First-principles data

| Crystal | Symmetry | System | Functional | Remark | Result |
|---|---|---|---|---|---|
| tetragonal LiO2Br | P42/ncm | keeping the LiO2Cl lattice | rev-vdW-DF2 | - | C11 44.54 GPa; C12 39.06 GPa; C13 22.06 GPa; C33 27.52 GPa; C44 -16.64 GPa |
| tetragonal FeCo2Al3 | I4/mmm | ordering with I4/mmm symmetry, 56% of pairs unlike | GGA-PBEsol | - | average volume per atom 11.3 A^3/atom |
| orthorhombic La3Au3Si2 | Cmcm | - | r²SCAN | - | average volume per atom 24.8 A^3/atom |
| orthorhombic Sn2Ge3SeTe4(100) surface | Imm2 | 4.2 Å thick film | GGA-PBEsol | - | surface electron affinity (EA) 3.99 eV |
| rhombohedral LiLuO2(0001) surface | R-3m | - | r²SCAN | - | surface ionisation energy 4.16 eV |
| tetragonal In2NbVO8 | I-4 | - | HSE | - | harmonic mean of the directional hole effective masses 1.832 m0 |
| Cu3AsTe4 | I-42m | - | HSE06+D3 | - | calculated VBM–CBM gap 0.00 eV |
| BaSrNF | R3m | - | r2SCAN shifted to the HSE06 gap | - | photon energy at which the direct absorption coefficient reaches 1 μm⁻¹ 3.07 eV; calculated onset–gap separation (E_onset − E_gap) 0.26 eV; photon energy at which the direct absorption coefficient reaches 10 μm⁻¹ 3.38 eV; direct-transition absorption coefficient α(589 nm) 0.00 per μm; photovoltaic efficiency limit of a 0.5 μm film from direct optical transitions 3.8 % |
| trigonal BaSn(SO4)2 | P-3 | - | r²SCAN | - | incompressibility 27 GPa |
| rhombohedral Y8C3OSe4 | R-3m | - | r²SCAN | - | n(Y 4d) per atom summed over filled states 1.8; barycentre of the filled part of the Y 4d band referenced to the Fermi energy -3.27 eV; n(C 2p) per atom summed over filled states 3.4; barycentre of the filled part of the C 2p band referenced to the Fermi energy -2.20 eV; n(O 2p) per atom summed over filled states 5.0; barycentre of the filled part of the O 2p band referenced to the Fermi energy -5.59 eV |
| cubic PbZr3O4F6 | Fm-3m | - | r²SCAN | - | G 73 GPa; Young's modulus (Y) 193 GPa |
| tetragonal K3Nb8O10F4 | P4mm | - | r²SCAN | - | ρ 4.87 g cm⁻³; E_compound − E_competing phases 33 meV atom⁻¹; cohesive energy per atom 6.06 eV/atom; electronic density of states at the Fermi level N(EF) 0.23 per eV per atom |
| rhombohedral nickel(II) carbonate (NiCO3) | R-3c | - | r2SCAN+U | - | hole effective mass mh* in the (001) plane 2.7 m0; hole effective mass along [001] 15 m0 |
| monoclinic NaBe2GaCl6 | C2/c | - | HSE | - | calculated Eg^dir 5.36 eV; calculated band gap including spin-orbit coupling 5.31 eV |
| Ge4SiS6 | Cc | - | r2SCAN+rVV10 | without LO-TO splitting | highest phonon wavenumber at q = 0 (without LO–TO splitting) 555 cm-1 |
| olivine-type Mg2GeSe4 | - | point defect Ge(Se), Wyckoff position 8d at (0.17, 0.52, 0.25) | HSE | - | trap level Et − Ev (1−/2−) 2.12 eV; trap depth Ec − Et (1−/2−) 0.31 eV |
| rhombohedral CdIn2TiO6 | R3 | - | r2SCAN shifted to the HSE06 gap | - | n(0) 2.12; high-frequency dielectric constant ε∞ 4.51; RI at 589 nm 2.19; static electronic birefringence 0.079; birefringence at 589 nm 0.090; Abbe number 22 |
| PbSi3 on amorphous ZrO2 | - | - | r²SCAN | a learned potential made the glass; this method failed a lab check: effective work function on HfO₂ | effective work function 4.01 eV |
| hexagonal Cu3Ga(10-10) surface | P63/mmc | - | r²SCAN | - | E_surf 1.25 J m-2 |
| monoclinic CaGe4O9 | C2 | neutral point defect V(O), O-rich conditions | HSE | - | E_form 3.52 eV |
| monoclinic Ag2CuTe2S6 | C2/m | - | r²SCAN | - | n(Ag 4d) per atom summed over filled states 9.8; barycentre of the filled part of the Ag 4d band referenced to the Fermi energy -3.69 eV; n(Cu 3d) per atom summed over filled states 9.6; barycentre of the filled part of the Cu 3d band referenced to the Fermi energy -2.21 eV; n(Te 5s) per atom summed over filled states 1.9; barycentre of the filled part of the Te 5s band referenced to the Fermi energy -11.76 eV |
| tetragonal lithia (Li2O) | P42/mnm | electron carriers | HSE06+SOC | - | (S²σ/τ)_max at T = 300 K 6.7 ×10¹⁰ W/(m K² s); (S²σ/τ)_max at T = 600 K 19 ×10¹⁰ W/(m K² s); (S²σ/τ)_max at T = 900 K 34 ×10¹⁰ W/(m K² s) |
| monoclinic yttrium oxyorthogermanate (Y2GeO5) | C2/c | - | r²SCAN | - | percent a-axis strain at 1% volumetric strain 0.08; Δb/b (%) per 1% ΔV/V 0.43; percent c-axis strain at 1% volumetric strain 0.44 |
| tetragonal lithium aluminum selenide (LiAlSe2) | I-42d | - | PET-OMAD-S+D3(BJ) (machine-learned potential) | - | average volume per atom 21.9 A^3/atom |
| Rb3LiGe9 | P4 | - | HSE | - | calculated VBM–CBM gap 1.52 eV |
| SrNiF6 | R-3m | - | r2SCAN+U | - | principal EFG component Vzz at the Sr site -1.69 ×10²¹ V/m²; electric field gradient asymmetry η at the strontium nucleus 0.00; magnitude of CQ(Sr) 12.5 MHz; highest zero-field quadrupole resonance frequency of the Sr nuclei 2.08 MHz; principal EFG component Vzz at the Ni site 0.75 ×10²¹ V/m²; electric field gradient asymmetry η at the nickel nucleus 0.00 |
| monoclinic Cs2LaPrSe4 | P2/m | - | r2SCAN+rVV10 | - | n(Cs 5p) per atom summed over filled states 6.0; occupied Cs 5p band center relative to the valence band maximum -7.91 eV; n(La 5d) per atom summed over filled states 1.7; n(La 4f) per atom summed over filled states 0.2; occupied La 4f band center relative to the valence band maximum -0.63 eV; n(Pr 5d) per atom summed over filled states 1.8 |
| monoclinic SrBi4Fe4TiO15 | Cm | - | r2SCAN+U shifted to the HSE06 gap | - | photon energy at which the direct absorption coefficient reaches 1 μm⁻¹ 3.85 eV; calculated onset–gap separation (E_onset − E_gap) 0.31 eV; photon energy at which the direct absorption coefficient reaches 10 μm⁻¹ 4.00 eV; direct-transition absorption coefficient α(589 nm) 0.00 per μm; photovoltaic efficiency limit of a 0.5 μm film from direct optical transitions 0.2 % |
| monoclinic Rb3AcBi2Se6 | C2/m | - | r2SCAN+rVV10 | - | principal EFG component Vzz at the Bi site -1.98 ×10²¹ V/m²; electric field gradient asymmetry η at the bismuth nucleus 0.02; magnitude of CQ(Bi) 20.2 MHz; highest zero-field quadrupole resonance frequency of the Bi nuclei 3.36 MHz; principal EFG component Vzz at the Ac site 13.0 ×10²¹ V/m²; electric field gradient asymmetry η at the actinium nucleus 0.02 |
| triclinic Zr3CuAu2Ga3Sn3 | P-1 | (010) in-plane biaxial strain of -3% | r²SCAN | - | unit-cell edge length a 5.661 Å; b 6.223 Å; unit-cell edge length c 7.089 Å; ρ 9.766 g cm⁻³; average nearest-neighbor distance 2.813 Å; d_min(Au–first shell) 2.824 Å |
| VCo2Rh | P4/mmm | - | r²SCAN | metallic, and in good metals electrons carry most of the heat | bulk/shear modulus ratio 1.80; speed of sound (longitudinal) 6.21 km s⁻¹; transverse sound velocity 3.51 km s⁻¹; mean sound velocity vm 3.90 km s⁻¹; Debye temperature 506 K; lower limit of lattice thermal conductivity 1.4 W/(m K) |
| trigonal InSiS3 | P-31m | (0001) in-plane biaxial strain of -1% | HSE06+D3 | - | unit-cell edge length a 6.126 Å; unit-cell edge length c 6.728 Å; ρ 3.631 g cm⁻³; average nearest-neighbor distance 2.227 Å; d_min(In–first shell) 2.647 Å; longest In bond length in the first coordination shell 2.647 Å |